Computed values

We ran SCAN on red bronze KMo$_{3}$O$_{9}$ and found that its spin moment of molybdenum is 0.00 μ_B.